| crystal | space group | method | width of hyperbolic range [eV] | mean interband ε2 from 800 to 2500 nm |
|---|---|---|---|---|
| ZrAuZn4 | P6/mmm | r²SCAN | 0.00 | 28 |
| intermetallic Y2Ni2In | Cmmm, no. 65 | r²SCAN | 0.00 | 34 |
| palladium selenide Pd3Se | Immm, no. 71 | r²SCAN | 0.00 | 27 |
| intermetallic La6Mg2FeCo | R3m, no. 160 | r²SCAN | 0.00 | 37 |
| intermetallic Ta3W2Pd | P4/mmm, no. 123 | r²SCAN | 0.00 | 42 |
| nickel palladium aluminum arsenide Ni4PdAlAs | P4/mmm, no. 123 | r²SCAN | 0.00 | 49 |
| intermetallic BaNi2In | R-3m, no. 166 | r²SCAN | 0.11 | 17 |
| La4B4Cl5 | C2/m, no. 12 | r²SCAN | 1.03 | 3.0 |
| La4RhPtAu2 | P2/m | r²SCAN | 0.00 | 29 |
| intermetallic SrAg2Al2 | P4/nmm, no. 129 | r²SCAN | 0.00 | 32 |
| intermetallic Ba3Pd2Zn4 | C2/m, no. 12 | r²SCAN | 0.00 | 35 |
| intermetallic LaPd4In2Ga | R-3m, no. 166 | r²SCAN | 0.00 | 34 |
| intermetallic La2IrIn8 | P4/mmm, no. 123 | r²SCAN | 0.00 | 39 |
| intermetallic V7Al | Cmmm, no. 65 | r²SCAN | 0.00 | 59 |
| intermetallic LaIrCuAl5 | Imm2, no. 44 | r²SCAN | 0.00 | 35 |
| intermetallic Mg5IrPd4 | P4/mmm, no. 123 | r²SCAN | 0.00 | 31 |
| intermetallic SrPt2Cu3 | P6/mmm, no. 191 | r²SCAN | 0.00 | 29 |
| intermetallic MgInGa | Amm2, no. 38 | r²SCAN | 0.00 | 73 |
| intermetallic LaAu3Sn | Cmcm, no. 63 | r²SCAN | 0.00 | 42 |
| intermetallic Y4NiCu3 | Pm, no. 6 | r²SCAN | 0.00 | 43 |
| intermetallic Y6AuIn5 | Cmmm, no. 65 | r²SCAN | 0.00 | 29 |
| intermetallic Pt5GaSn | P4/mmm, no. 123 | r²SCAN | 0.00 | 29 |
| intermetallic Y5Sn13 | Immm, no. 71 | r²SCAN | 0.00 | 56 |
| intermetallic La8Cu2In | C2/m, no. 12 | r²SCAN | 0.00 | 54 |